First-principles data

1. PrFeSi<sub>2</sub> [Cmcm, no. 63]: r2SCAN bulk modulus B<sub>0</sub> 102 GPa
2. Ba2O(SO4) [C2/m]: r2SCAN bulk modulus B<sub>0</sub> 36 GPa
3. Zr<sub>3</sub>Pd<sub>4</sub>Si<sub>4</sub> [Immm, no. 71]: r2SCAN bulk modulus B<sub>0</sub> 174 GPa
4. AlRhF<sub>6</sub> [R-3, no. 148]: HSE06 bulk modulus B<sub>0</sub> 45 GPa